DFT results

| compound | space group | theory | remark | result |
|---|---|---|---|---|
| copper tin lead sulfide Cu4SnPbS6 | Cm | r2SCAN | - | cell volume V (Z = 2) 494.3 Å³; volume per atom 20.60 Å³ |
| magnesium cadmium mercury sulfide MgCd3Hg2S6 | P3m1 | HSE06 | - | cell volume V 302.3 Å³; number of atoms in the cell 12 |
| K3Rb2AuO2Te | P-4m2 | HSE06 | - | cell volume V 286.9 Å³; number of formula units Z 1 |
| ordered K0.75Na0.25Pb2 | P3m1 | PBE | - | cell volume V 426.5 Å³; number of atoms in the cell 12; volume per atom 35.54 Å³ |
| Ca2LaInSi | I4mm | r2SCAN | - | cell volume V 297.0 Å³; number of formula units Z 2; volume per atom 29.70 Å³ |
| Ta9Ir2Cu | P-3c1 | r2SCAN | - | cell volume V (24 atoms) 404.6 Å³; volume per atom 16.86 Å³ |
| V5WMn6 intermetallic | Cmmm | r2SCAN | - | cell volume V 322.6 Å³; number of atoms in the cell 24 |
| Tl3I2Br | Cmmm | r²SCAN+rVV10 | - | cell volume V 460.9 Å³; number of formula units Z 2 |
| strontium zirconium titanium oxide Sr2ZrTiO6 | I4/m | rigid-ion Morse (force field) | - | cell volume V (20 atoms) 262.0 Å³ |
| CaZrIr2Al intermetallic | I-4m2 | HSE06 | - | cell volume V 201.4 Å³; number of atoms in the cell 10 |
| TlInBi intermetallic | Imm2 | r2SCAN | - | cell volume V 185.9 Å³; number of formula units Z 2 |
| Cd8TeSe4S3 | P3m1 | PET-OMAD-S+D3(BJ) (machine-learned potential) | - | cell volume V (16 atoms) 425.9 Å³ |
| vanadium palladium silicide V2PdSi2 | P4/mbm | PBEsol | - | cell volume V 132.5 Å³; number of atoms in the cell 10; volume per atom 13.25 Å³ |
| LaBi5S8 | Pm | r²SCAN+rVV10 | - | cell volume V (Z = 1) 374.2 Å³ |
| Ir3Pt9Al4 intermetallic | Amm2 | PBEsol | - | cell volume V 460.1 Å³; number of atoms in the cell 32; volume per atom 14.38 Å³ |
| lead gallium aluminum sulfide PbGaAlS4 | P4/nbm | r2SCAN | - | cell volume V 329.5 Å³; number of atoms in the cell 14 |
| CaC2 | I4/mmm | r2SCAN | - | cell volume V 95.58 Å³; number of atoms in the cell 6 |
| radium calcium antimonide RaCaSb | I4/mmm | PBEsol | - | cell volume V (Z = 4) 454.8 Å³ |
| yttrium cobalt boride YCo3B2 | P6/mmm | PBE+D3 | - | cell volume V (6 atoms) 63.54 Å³ |
| scandium aluminum nitride Sc5AlN6 | C2/m | SevenNet-l3i5 (machine-learned potential) | - | cell volume V 265.7 Å³; number of formula units Z 2 |
| 2H-strontium nickelate | - | PBEsol | - | cell volume V (10 atoms) 116.8 Å³; volume per atom 11.68 Å³ |
| Ag2MgSiS4 | I-42m | r²SCAN+rVV10 | - | cell volume V 342.4 Å³; number of formula units Z 2 |
| Sn4GeS4Se6 | P3m1 | PET-OMAD-S+D3(BJ) (machine-learned potential) | doubtful: it relaxed to a cell whose proportions differ from the given one's by over 8% | cell volume V 327.8 Å³; number of formula units Z 1 |
| cubic potassium aluminate | - | r2SCAN | - | cell volume V (32 atoms) 513.6 Å³; volume per atom 16.05 Å³ |
| magnesium cadmium zinc sulfide Mg2CdZnS4 | Amm2 | HSE06 | - | cell volume V 362.4 Å³; number of formula units Z 2; volume per atom 22.65 Å³ |
| IrIn2 intermetallic | Fddd | r2SCAN | - | cell volume V 959.0 Å³; number of atoms in the cell 48 |
| radium neptunium nitride RaNpN2 | R-3m | r2SCAN | - | cell volume V (hexagonal axes) 223.7 Å³; number of formula units Z 3; volume per atom 18.64 Å³ |
| PCl4 | Cm | r²SCAN+rVV10 | - | cell volume V 554.0 Å³; number of atoms in the cell 20 |
| AgTlSTe | P1 | PBE | - | cell volume V (16 atoms) 497.7 Å³ |
| NaLaAg10 | P6/mmm | PET-OMat-S (machine-learned potential) | - | cell volume V 258.4 Å³; number of formula units Z 1 |
| InP (indium phosphide) | - | rev-vdW-DF2 | - | cell volume V 211.0 Å³; number of atoms in the cell 8; volume per atom 26.38 Å³ |
| In2Al5P3Sb4 | R3m | r²SCAN50 | - | cell volume V (hexagonal axes) 1098 Å³; number of atoms in the cell 42; volume per atom 26.14 Å³ |